According to r2SCAN, Mo1 N2 Nb1 in P-3m1 (remark: doubtful: the cell's symmetry or starting geometry may have kept it from a lower structure) has a volume of the conventional unit cell (4 atoms) of 41.51 Å³ and a volume per atom of 10.38 Å³.